Q: What does r²SCAN shifted to the HSE06 gap give for AgNa4Cl5 (Immm)?
A: The onset of direct absorption at 1 per μm is 5.45 eV, the computed onset above band gap is 1.20 eV, the onset of direct absorption at 10 per μm is 6.05 eV, the direct absorption at 589 nm is 0.00 per μm and the efficiency of an ideal solar cell 0.5 μm thick by direct absorption is 0.0 %.

Q: What does r²SCAN shifted to the HSE06 gap give for Fr2HF4 (P4/mmm)?
A: The onset of direct absorption at 1 per μm is 4.64 eV, the computed onset above band gap is 0.34 eV, the onset of direct absorption at 10 per μm is 4.67 eV, the direct absorption at 589 nm is 0.00 per μm and the efficiency of an ideal solar cell 0.5 μm thick by direct absorption is 0.0 %.

Task: estimate the r²SCAN shifted to the HSE06 gap result for K2PtC2O6 (C2/m).
Answer: onset of direct absorption at 1 per μm 4.77 eV, computed onset above band gap 1.60 eV, onset of direct absorption at 10 per μm 6.11 eV, direct absorption at 589 nm 0.00 per μm and efficiency of an ideal solar cell 0.5 μm thick by direct absorption 0.2 %

Q: What does r²SCAN+U shifted to the HSE06 gap give for Ni3Sr4O9 (P321)?
A: The onset of direct absorption at 1 per μm is 2.89 eV, the computed onset above band gap is 0.12 eV, the onset of direct absorption at 10 per μm is 3.16 eV, the direct absorption at 589 nm is 0.00 per μm and the efficiency of an ideal solar cell 0.5 μm thick by direct absorption is 5.7 %.